DFT results

Cu2Ni5Ti (100) surface in I4/mmm, film 5.4 angstroms in thickness by EAM (force field) → surface energy σ 1.72 J m⁻²
Br5CdKTl2 in Cmc21 by r2SCAN+rVV10 → calculated band gap 2.94 eV